Simulation summary

[r²SCAN] hafnon (hafnium orthosilicate), phosphorus-fluorine pair (P_Si–F_O) (remark: some electrons of F_O–P_Si(-6) may be the host's own; F_O–P_Si(-6) may not be converged; the host may rearrange around F_O–P_Si(-6); the host may rearrange around F_O(-1); some electrons of P_Si(-5) may be the host's own; P_Si(-5) may not be converged): Eb for (F_O-P_Si)[−6] from F_O[−1] + P_Si[−5] (positive means attraction) = 1.62 eV
[r²SCAN] 4H-carborundum in P6_3mc, vacancy-titanium pair (V_Si–Ti_Si) (remark: Ti_Si–v_Si can rearrange into a lower defect; v_Si can rearrange into a lower defect): Eb for (Ti_Si-V_Si)[−2] from Ti_Si[0] + V_Si[−2] (positive means attraction) = 0.43 eV, Eb for (Ti_Si-V_Si)[−3] from Ti_Si[0] + V_Si[−3] (positive means attraction) = 0.52 eV
[HSE06] wurtzite gallium(III) nitride in P6_3mc, sulfur-phosphorus pair (S_N–P_N): Eb for (P_N-S_N)[+1] from P_N[0] + S_N[+1] (positive means attraction) = -0.03 eV
[r²SCAN] bixbyite indium sesquioxide in Ia-3, fluorine-hafnium pair (F_i–Hf_In) (remark: Hf_In–F_i can rearrange into a lower defect; F_i can rearrange into a lower defect): Eb for (Hf_In-F_i)[+1] from Hf_In[+1] + F_i[0] (positive means attraction) = 0.49 eV, Eb for (Hf_In-F_i)[0] from Hf_In[+1] + F_i[−1] (positive means attraction) = 0.73 eV
[HSE06] alpha-quartz SiO2 in P3221, Al on Si's site next to Zr on Si's site: Eb for EF at midgap (positive means attraction) = -0.14 eV, Eb for EF at the CBM (positive means attraction) = -0.42 eV, Eb for neutral pair from neutral constituents (positive means attraction) = 0.16 eV
[HSE06] monoclinic zirconium oxide, strontium-calcium pair (Sr_Zr–Ca_Zr): Eb for (Ca_Zr-Sr_Zr)[−4] from Ca_Zr[−2] + Sr_Zr[−2] (positive means attraction) = -0.60 eV
[r²SCAN] zinc-blende ZnSe in F-43m, In on Zn's site next to a vacancy of Se: Eb for (In_Zn-V_Se)[+3] from In_Zn[+1] + V_Se[+2] (positive means attraction) = -1.11 eV, Eb for (In_Zn-V_Se)[+1] from In_Zn[+1] + V_Se[0] (positive means attraction) = 1.12 eV
[PBE0] indium gallium zinc oxide (InGaZnO4) in P2/m, vacancy-magnesium pair (V_O–Mg_Zn), an ordered alloy: Eb for (Mg_Zn-V_O)[+2] from Mg_Zn[0] + V_O[+2] (positive means attraction) = -0.38 eV, Eb for (Mg_Zn-V_O)[0] from Mg_Zn[0] + V_O[0] (positive means attraction) = -0.41 eV
[HSE06] diamond cubic Si in Fd-3m, C on Si's site next to interstitial H: Eb for EF at the VBM (positive means attraction) = 0.45 eV, Eb for EF at midgap (positive means attraction) = 0.79 eV, Eb for EF at the CBM (positive means attraction) = 0.70 eV, Eb for neutral pair from neutral constituents (positive means attraction) = 1.17 eV
[HSE06] baddeleyite-type hafnium dioxide, titanium-lutetium pair (Ti_Hf–Lu_Hf): Eb for (Lu_Hf-Ti_Hf)[+2] from Lu_Hf[+1] + Ti_Hf[+1] (positive means attraction) = 0.09 eV, Eb for (Lu_Hf-Ti_Hf)[+1] from Lu_Hf[0] + Ti_Hf[+1] (positive means attraction) = 0.17 eV, Eb for (Lu_Hf-Ti_Hf)[0] from Lu_Hf[0] + Ti_Hf[0] (positive means attraction) = 0.17 eV, Eb for (Lu_Hf-Ti_Hf)[−1] from Lu_Hf[−1] + Ti_Hf[0] (positive means attraction) = 0.16 eV, Eb for (Lu_Hf-Ti_Hf)[−2] from Lu_Hf[−1] + Ti_Hf[−1] (positive means attraction) = -0.16 eV, Eb for (Lu_Hf-Ti_Hf)[−3] from Lu_Hf[−1] + Ti_Hf[−2] (positive means attraction) = -0.38 eV
[r²SCAN] hexagonal La2O3 in P-3m1, F on O's site next to a vacancy of O: Eb for (F_O-V_O)[+3] from F_O[+1] + V_O[+2] (positive means attraction) = -0.40 eV, Eb for (F_O-V_O)[+2] from F_O[+1] + V_O[+1] (positive means attraction) = -0.19 eV, Eb for (F_O-V_O)[+1] from F_O[+1] + V_O[0] (positive means attraction) = -0.15 eV
[r²SCAN] cubic gallium(III) phosphide, oxygen-magnesium pair (O_P–Mg_Ga): Eb for (Mg_Ga-O_P)[0] from Mg_Ga[−1] + O_P[+1] (positive means attraction) = 1.40 eV, Eb for (Mg_Ga-O_P)[−1] from Mg_Ga[−1] + O_P[0] (positive means attraction) = 1.10 eV, Eb for (Mg_Ga-O_P)[−2] from Mg_Ga[−1] + O_P[−1] (positive means attraction) = 0.75 eV
[PBE0] tetragonal rutile stannic oxide, hydrogen-vacancy pair (H_i–V_Sn) (remark: v_Sn–H_i can rearrange into a lower defect; v_Sn can rearrange into a lower defect): Eb for (V_Sn-H_i)[−2] from V_Sn[−3] + H_i[+1] (positive means attraction) = 3.06 eV
[HSE06] rutile germanium oxide in P4_2/mnm, hydrogen-vacancy pair (H_i–V_O): Eb for (V_O-H_i)[+3] from V_O[+2] + H_i[+1] (positive means attraction) = -0.50 eV
[HSE06] wurtzite aluminium nitride in P6_3mc, boron-boron pair (B_Al–B_Al): Eb for EF at the VBM (positive means attraction) = 0.14 eV, Eb for EF at midgap (positive means attraction) = -0.11 eV, Eb for neutral pair from neutral constituents (positive means attraction) = -0.11 eV
[HSE06] rutile TiO2 in P42/mnm, Mg on Ti's site next to interstitial H (remark: sensitive to the host's soft mode; the host may rearrange around Mg_Ti–H_i(+2)): Eb for Fermi level at the host's own trapped hole's level (positive means attraction) = 0.41 eV
[HSE06] β-Ga2O3 in C2/m, N on O's site next to interstitial Ga (remark: N_O–Ga_i(+4) may not be converged): Eb for (N_O-Ga_i)[+4] from N_O[+1] + Ga_i[+3] (positive means attraction) = -0.59 eV
[HSE06] gallium(III) antimonide-I, vacancy-silicon pair (V_Sb–Si_Sb) (remark: Si_Sb–v_Sb can rearrange into a lower defect; v_Sb can rearrange into a lower defect): Eb for EF at the VBM (positive means attraction) = 0.51 eV, Eb for EF at midgap (positive means attraction) = 0.33 eV, Eb for neutral pair from neutral constituents (positive means attraction) = 0.84 eV
[HSE06] beta-trisilicon tetranitride, vacancy-hafnium pair (V_Si–Hf_Si) (remark: Hf_Si–v_Si(-4) may not be converged; Hf_Si–v_Si can rearrange into a lower defect; v_Si can rearrange into a lower defect): Eb for EF at midgap (positive means attraction) = 1.68 eV
[HSE06] cubic cadmium(II) telluride, arsenic-silver pair (As_Te–Ag_Cd) (remark: the host may rearrange around As_Te(+1)): Eb for EF at the VBM (positive means attraction) = 0.89 eV
[PBE0] wurtzite zinc(II) oxide in P6_3mc, vacancy-indium pair (V_O–In_Zn): Eb for (In_Zn-V_O)[+3] from In_Zn[+1] + V_O[+2] (positive means attraction) = -1.29 eV, Eb for (In_Zn-V_O)[+1] from In_Zn[+1] + V_O[0] (positive means attraction) = 0.57 eV
[r²SCAN] HfZrO4 in Pc, W on Hf's site next to a vacancy of Hf, an ordered alloy (remark: some electrons of W_Hf–v_Hf(-7) may be the host's own; W_Hf–v_Hf(-7) may not be converged; W_Hf–v_Hf can rearrange into a lower defect; some electrons of W_Hf(-3) may be the host's own; v_Hf can rearrange into a lower defect; a level of W_Hf–v_Hf may be missing): Eb for (W_Hf-V_Hf)[−7] from W_Hf[−3] + V_Hf[−4] (positive means attraction) = -0.96 eV
[r²SCAN] C in Fd-3m, B on C's site next to Si on C's site: Eb for (B_C-Si_C)[−1] from B_C[−1] + Si_C[0] (positive means attraction) = -1.24 eV
[r²SCAN] sinoite (disilicon dinitride oxide), nitrogen-aluminum pair (N_O–Al_Si): Eb for (Al_Si-N_O)[0] from Al_Si[0] + N_O[0] (positive means attraction) = 0.21 eV, Eb for (Al_Si-N_O)[−1] from Al_Si[−1] + N_O[0] (positive means attraction) = -0.33 eV, Eb for (Al_Si-N_O)[−2] from Al_Si[−1] + N_O[−1] (positive means attraction) = -1.68 eV